Calculated properties

crystal; space group; functional; result
cubic Ra2OsO6; Fm-3m; r²SCAN; "electrons per atom (filled shells, Os 5d) 4.6; band centre from the valence band top (filled shells, Os 5d) -5.17 eV; electrons per atom (filled shells, O 2p) 4.9; band centre from the valence band top (filled shells, O 2p) -1.74 eV"
triclinic Rb2Bi(ClO4)5; P-1; r²SCAN; "electrons per atom (filled shells, Rb 4p) 6.0; band centre from the valence band top (filled shells, Rb 4p) -7.73 eV; electrons per atom (filled shells, Bi 6s) 1.9; band centre from the valence band top (filled shells, Bi 6s) -8.21 eV; electrons per atom (filled shells, Bi 6p) 1.2; band centre from the valence band top (filled shells, Bi 6p) -5.12 eV"
monoclinic Cs3Cr2SnCl9; C2; r2SCAN+U+rVV10; "electrons per atom (filled shells, Sn 5p) 1.4; electrons per atom (filled shells, Cl 3p) 5.6; band centre from the valence band top (filled shells, Cl 3p) -3.71 eV"
orthorhombic Sc2HfRh; Cmcm; r²SCAN; "electrons per atom (filled shells, Sc 3d) 1.8; band centre from the Fermi level (filled shells, Sc 3d) -1.60 eV; electrons per atom (filled shells, Hf 5d) 3.0; band centre from the Fermi level (filled shells, Hf 5d) -1.67 eV; electrons per atom (filled shells, Rh 4d) 8.4; band centre from the Fermi level (filled shells, Rh 4d) -3.12 eV"
monoclinic SrLa2TeO7; P21/c; r²SCAN; "electrons per atom (filled shells, La 5d) 1.1; band centre from the valence band top (filled shells, La 5d) -2.11 eV; electrons per atom (filled shells, La 4f) 0.2; band centre from the valence band top (filled shells, La 4f) -1.19 eV; electrons per atom (filled shells, Te 5s) 0.7; band centre from the valence band top (filled shells, Te 5s) -8.71 eV"
rhombohedral CoCmO3; R-3c; r2SCAN+U; "electrons per atom (filled shells, Co 3d) 7.1; band centre from the valence band top (filled shells, Co 3d) -3.01 eV; electrons per atom (filled shells, Cm 6d) 1.2; band centre from the valence band top (filled shells, Cm 6d) -3.39 eV; electrons per atom (filled shells, Cm 5f) 7.1; band centre from the valence band top (filled shells, Cm 5f) -0.90 eV"
monoclinic BaYCoMnO5; Cm; r2SCAN+U; "electrons per atom (filled shells, Ba 5p) 5.9; band centre from the Fermi level (filled shells, Ba 5p) -12.13 eV; electrons per atom (filled shells, Y 4d) 1.2; band centre from the Fermi level (filled shells, Y 4d) -4.30 eV; electrons per atom (filled shells, Co 3d) 7.1; band centre from the Fermi level (filled shells, Co 3d) -3.57 eV"
tetragonal Mg3MnAu12; P4/mmm; r²SCAN; "electrons per atom (filled shells, Mn 3d) 5.4; band centre from the Fermi level (filled shells, Mn 3d) -3.82 eV; electrons per atom (filled shells, Au 5d) 9.8; band centre from the Fermi level (filled shells, Au 5d) -4.82 eV"
C4H20B20Te4; P-1; r2SCAN+rVV10; "electrons per atom (filled shells, C 2p) 3.0; band centre from the valence band top (filled shells, C 2p) -6.68 eV; electrons per atom (filled shells, H 1s) 0.9; band centre from the valence band top (filled shells, H 1s) -4.03 eV; electrons per atom (filled shells, B 2p) 2.3; band centre from the valence band top (filled shells, B 2p) -4.49 eV"
triclinic CuNi2Mn3(PO4)6; P1; r2SCAN+U; "electrons per atom (filled shells, P 3p) 1.0; band centre from the valence band top (filled shells, P 3p) -6.00 eV; electrons per atom (filled shells, O 2p) 5.0; band centre from the valence band top (filled shells, O 2p) -3.87 eV"
tetragonal Cu2Au6Al; P42/mnm; r²SCAN; "electrons per atom (filled shells, Cu 3d) 9.8; band centre from the Fermi level (filled shells, Cu 3d) -2.52 eV; electrons per atom (filled shells, Au 5d) 9.7; band centre from the Fermi level (filled shells, Au 5d) -4.88 eV; electrons per atom (filled shells, Al 3p) 2.6; band centre from the Fermi level (filled shells, Al 3p) -4.75 eV"
Y2RuZn4; P4/nmm; r²SCAN; "electrons per atom (filled shells, Y 4d) 2.6; band centre from the Fermi level (filled shells, Y 4d) -2.09 eV; electrons per atom (filled shells, Ru 4d) 7.8; band centre from the Fermi level (filled shells, Ru 4d) -1.84 eV; electrons per atom (filled shells, Zn 3d) 9.9; band centre from the Fermi level (filled shells, Zn 3d) -7.34 eV"
monoclinic Rb3K2AtO6; C2/m; r²SCAN; "electrons per atom (filled shells, O 2p) 5.1; band centre from the valence band top (filled shells, O 2p) -1.19 eV"
orthorhombic K2ZnPo2; Ibam; r2SCAN+rVV10; "electrons per atom (filled shells, K 3p) 6.0; band centre from the valence band top (filled shells, K 3p) -13.96 eV; electrons per atom (filled shells, Zn 3d) 10; band centre from the valence band top (filled shells, Zn 3d) -6.62 eV; electrons per atom (filled shells, Po 6p) 5.2; band centre from the valence band top (filled shells, Po 6p) -1.23 eV"
tetragonal La2Rh3CuSn4; P-4m2; r²SCAN; "electrons per atom (filled shells, Cu 3d) 9.7; band centre from the Fermi level (filled shells, Cu 3d) -3.18 eV; electrons per atom (filled shells, Sn 5s) 1.3; band centre from the Fermi level (filled shells, Sn 5s) -7.79 eV; electrons per atom (filled shells, Sn 5p) 2.7; band centre from the Fermi level (filled shells, Sn 5p) -2.90 eV"
monoclinic La6PtAs2Se3; C2/m; r2SCAN+rVV10; "electrons per atom (filled shells, La 5d) 2.0; band centre from the Fermi level (filled shells, La 5d) -2.87 eV; electrons per atom (filled shells, La 4f) 0.2; band centre from the Fermi level (filled shells, La 4f) -2.53 eV; electrons per atom (filled shells, Pt 5d) 8.9; band centre from the Fermi level (filled shells, Pt 5d) -3.58 eV"
Ti6Mn5Ir; Immm; r²SCAN; "electrons per atom (filled shells, Ti 3d) 2.9; band centre from the Fermi level (filled shells, Ti 3d) -1.90 eV; electrons per atom (filled shells, Mn 3d) 5.9; band centre from the Fermi level (filled shells, Mn 3d) -1.77 eV; electrons per atom (filled shells, Ir 5d) 8.0; band centre from the Fermi level (filled shells, Ir 5d) -3.70 eV"
monoclinic FeIrAs4; P2/m; r²SCAN; "electrons per atom (filled shells, As 4p) 3.4; band centre from the Fermi level (filled shells, As 4p) -4.00 eV"
monoclinic Th6C3N2H; C2/m; r²SCAN; "electrons per atom (filled shells, N 2p) 3.9; band centre from the Fermi level (filled shells, N 2p) -3.40 eV; electrons per atom (filled shells, H 1s) 1.2; band centre from the Fermi level (filled shells, H 1s) -5.30 eV"
Ti2VCo; P4/mmm; r²SCAN; "electrons per atom (filled shells, Ti 3d) 3.0; band centre from the Fermi level (filled shells, Ti 3d) -1.88 eV; electrons per atom (filled shells, V 3d) 3.9; band centre from the Fermi level (filled shells, V 3d) -1.66 eV; electrons per atom (filled shells, Co 3d) 7.8; band centre from the Fermi level (filled shells, Co 3d) -2.51 eV"
LaSc3Au2; Pmc21; r²SCAN; "electrons per atom (filled shells, Au 5d) 9.5; band centre from the Fermi level (filled shells, Au 5d) -5.26 eV"
cubic ScCu4Sn; F-43m; r²SCAN; "electrons per atom (filled shells, Sn 5p) 3.4; band centre from the Fermi level (filled shells, Sn 5p) -4.12 eV"
NaTiCl2F2; C2/c; r2SCAN+U; "electrons per atom (filled shells, Ti 3d) 2.1; band centre from the valence band top (filled shells, Ti 3d) -2.71 eV; electrons per atom (filled shells, Cl 3p) 5.5; band centre from the valence band top (filled shells, Cl 3p) -2.98 eV; electrons per atom (filled shells, F 2p) 5.6; band centre from the valence band top (filled shells, F 2p) -5.04 eV"
cubic YScPdCu; F-43m; r²SCAN; "electrons per atom (filled shells, Y 4d) 2.3; band centre from the Fermi level (filled shells, Y 4d) -2.29 eV; electrons per atom (filled shells, Sc 3d) 1.7; band centre from the Fermi level (filled shells, Sc 3d) -1.97 eV; electrons per atom (filled shells, Pd 4d) 9.3; band centre from the Fermi level (filled shells, Pd 4d) -3.57 eV"
orthorhombic Ni6RhCu; Fmmm; r²SCAN; "electrons per atom (filled shells, Ni 3d) 8.8; band centre from the Fermi level (filled shells, Ni 3d) -2.23 eV; electrons per atom (filled shells, Rh 4d) 8.4; band centre from the Fermi level (filled shells, Rh 4d) -3.14 eV; electrons per atom (filled shells, Cu 3d) 9.7; band centre from the Fermi level (filled shells, Cu 3d) -3.04 eV"
Sc2NiAuC; P4/mmm; r²SCAN; "electrons per atom (filled shells, Sc 3d) 1.8; band centre from the Fermi level (filled shells, Sc 3d) -2.69 eV; electrons per atom (filled shells, Ni 3d) 8.7; band centre from the Fermi level (filled shells, Ni 3d) -2.42 eV; electrons per atom (filled shells, Au 5d) 9.6; band centre from the Fermi level (filled shells, Au 5d) -5.15 eV"
monoclinic C2H10AlB5N2O10; Pc; r2SCAN+rVV10; "electrons per atom (filled shells, B 2p) 1.1; band centre from the valence band top (filled shells, B 2p) -4.68 eV; electrons per atom (filled shells, C 2p) 2.9; band centre from the valence band top (filled shells, C 2p) -4.91 eV; electrons per atom (filled shells, O 2p) 5.0; band centre from the valence band top (filled shells, O 2p) -2.74 eV"
tetragonal Na3Cl; P4/mmm; r2SCAN+rVV10; "electrons per atom (filled shells, Cl 3p) 5.8; band centre from the Fermi level (filled shells, Cl 3p) -5.73 eV"
orthorhombic LiIO2F2; Cmcm; r²SCAN; "electrons per atom (filled shells, I 5p) 2.1; band centre from the valence band top (filled shells, I 5p) -4.90 eV; electrons per atom (filled shells, O 2p) 5.0; band centre from the valence band top (filled shells, O 2p) -1.81 eV; electrons per atom (filled shells, F 2p) 5.6; band centre from the valence band top (filled shells, F 2p) -3.16 eV"
monoclinic CaPt2InSn; P21/m; r²SCAN; "electrons per atom (filled shells, Pt 5d) 9.2; band centre from the Fermi level (filled shells, Pt 5d) -3.40 eV; electrons per atom (filled shells, In 5s) 1.3; band centre from the Fermi level (filled shells, In 5s) -5.83 eV; electrons per atom (filled shells, In 5p) 2.2; band centre from the Fermi level (filled shells, In 5p) -3.19 eV"
tetragonal BaAgF4; I4/mcm; r²SCAN; "electrons per atom (filled shells, Ag 4d) 9.3; band centre from the valence band top (filled shells, Ag 4d) -2.52 eV; electrons per atom (filled shells, Ba 5p) 5.9; band centre from the valence band top (filled shells, Ba 5p) -9.76 eV; electrons per atom (filled shells, F 2p) 5.7; band centre from the valence band top (filled shells, F 2p) -2.81 eV"
orthorhombic LaMgZn5; Pnma; r²SCAN; "electrons per atom (filled shells, La 5d) 3.3; band centre from the Fermi level (filled shells, La 5d) -2.14 eV; electrons per atom (filled shells, La 4f) 0.2; band centre from the Fermi level (filled shells, La 4f) -1.45 eV; electrons per atom (filled shells, Zn 3d) 10; band centre from the Fermi level (filled shells, Zn 3d) -7.58 eV"